YPd4In2Al (R-3m) by DFT-r2SCAN -> energy above hull 62 meV/atom, cohesive energy 4.38 eV/atom, states at Fermi level 0.38 per eV per atom, unenhanced Sommerfeld coefficient 7.20 mJ/(mol K²), density 9.02 g/cm³
Zr2Ni5Rh (Pbam) by DFT-r2SCAN -> energy above hull 10 meV/atom, cohesive energy 5.50 eV/atom, states at Fermi level 0.50 per eV per atom, unenhanced Sommerfeld coefficient 9.52 mJ/(mol K²), density 9.08 g/cm³